Simulation summary

Formula; Space group; Method; Remark; Result
Ca3Ba2C3P2; Pnma, no. 62; r²SCAN; -; "ρ_calc 3.62 g/cm³; energy relative to the most stable decomposition products 43 meV atom⁻¹; crystal binding energy relative to isolated atoms 4.74 eV atom⁻¹"
V5Al2H2; C2/m; r²SCAN; -; N(EF) 0.54 per eV per atom
Y3Eu; Imm2, no. 44; r²SCAN; -; calculated bandgap energy 0.00 eV
amorphous SiO2/largely crystalline HfO2 with a mixed oxide layer of 75% Zr and 25% Na; -; r²SCAN; a learned potential made the glass; "shift in threshold voltage -0.462 V; additional thickness 2.401 angstrom; energy relative to the crystalline oxide, normalised per cation -0.113 eV"
Na2Mg2IO6; C2/m; r²SCAN; -; E_f -1.71 eV atom⁻¹
PaTl5S6; C2/m, no. 12; r2SCAN+rVV10; -; N(EF) 0.57 per eV per atom
PtCo6La12; Im-3, no. 204; r²SCAN; -; ρ_calc 7.28 g/cm³
Ag(111) on a Na3As(0001) substrate; -; r2SCAN+rVV10; this method failed a lab check: work of separation; interfacial work of separation 0.677 J/m^2